Simulation summary

| Compound | Space group | Theory | Remark | Result |
|---|---|---|---|---|
| sulvanite-type copper tantalum telluride | - | r2SCAN+rVV10 and r2SCAN | signs depend on the cell's orientation | piezoelectric strain tensor component d14 -3.7 pC/N |
| hafnium zirconium rhodium antimonide (HfZrRh2Sb2) | R3m, no. 160 | r²SCAN | signs depend on the cell's orientation | piezoelectric strain tensor component d15 2.2 pC/N; piezoelectric strain tensor component d22 1.5 pC/N; piezoelectric strain tensor component d31 1.1 pC/N; piezoelectric strain tensor component d33 -2.2 pC/N |
| Ni2ScAsO6 | R3 | r2SCAN+U and HSE06 | signs depend on the cell's orientation | piezoelectric strain tensor component d11 -1.1 pC/N; piezoelectric strain tensor component d14 0.4 pC/N; piezoelectric strain tensor component d15 5.6 pC/N; piezoelectric strain tensor component d22 1.4 pC/N; piezoelectric strain tensor component d31 0.3 pC/N; piezoelectric strain tensor component d33 1.1 pC/N |
| silver gallium tin selenide (AgGaSnSe4) | I-4, no. 82 | r2SCAN+rVV10 and r2SCAN | signs depend on the cell's orientation | piezoelectric strain tensor component d14 7.1 pC/N; piezoelectric strain tensor component d15 0.6 pC/N; piezoelectric strain tensor component d31 3.7 pC/N; piezoelectric strain tensor component d36 10.8 pC/N |
| chromium tin molybdenum oxide (CrSnMoO6) | P42nm, no. 102 | r2SCAN+U and HSE06 | signs depend on the cell's orientation | piezoelectric strain tensor component d15 1.7 pC/N; piezoelectric strain tensor component d31 0.4 pC/N; piezoelectric strain tensor component d33 -0.7 pC/N |
| AgScSeS | R3m | r²SCAN | signs depend on the cell's orientation | piezoelectric strain tensor component d15 29.0 pC/N; piezoelectric strain tensor component d22 -6.8 pC/N; piezoelectric strain tensor component d31 2.2 pC/N; piezoelectric strain tensor component d33 -4.1 pC/N |
| B1 K1 Mg1 O3 | P213, no. 198 | r²SCAN | signs depend on the cell's orientation | piezoelectric strain tensor component d14 3.0 pC/N |
| titanium vanadium oxide (TiV3O8) | Cc, no. 9 | r2SCAN+U and HSE06 | signs depend on the cell's orientation | piezoelectric strain tensor component d31 0.4 pC/N; piezoelectric strain tensor component d32 -2.1 pC/N; piezoelectric strain tensor component d33 2.0 pC/N; piezoelectric strain tensor component d35 -2.1 pC/N |
| iodyl fluoride (IO2F) | P212121, no. 19 | r2SCAN+rVV10 and r2SCAN | signs depend on the cell's orientation | piezoelectric strain tensor component d14 24.6 pC/N; piezoelectric strain tensor component d25 35.5 pC/N; piezoelectric strain tensor component d36 33.8 pC/N |